Calculated properties

crystal	space group	system	method	remark	result
alpha-magnesium orthosilicate	-	interstitial silicon	r²SCAN with HSE06 band edges	further charges may be stable	photoluminescence linewidth at 300 K for recombination of a conduction-band electron with the defect in charge state +3 0.84 eV
Al3NPAs	P3m1	+1% biaxial strain in the (11-20) plane	TM	-	total energy per atom referenced to zero strain 1.853 meV atom⁻¹; mean in-plane stress (negative in compression) 1.793 GPa
NiPtSi	P4/nmm, tetragonal	-	r2SCAN	-	formation energy -0.7 eV atom⁻¹
FeTa$_{2}$S$_{6}$	Cm, monoclinic	n-type carriers	r²SCAN + spin-orbit coupling	The undoped crystal's own electrons and holes change the coefficient by 10 μV/K or more up to 10¹⁸ per cm³ at 900 K, and the second set's often at heavier doping and lower temperature too. Those values hang on the gap, and on giving electrons and holes the same relaxation time. r2SCAN usually makes a gap too narrow	peak relaxation-time-normalized power factor at 300 K 30 ×10¹⁰ W/(m K² s); peak relaxation-time-normalized power factor at 600 K 46 ×10¹⁰ W/(m K² s); peak relaxation-time-normalized power factor at 900 K 52 ×10¹⁰ W/(m K² s)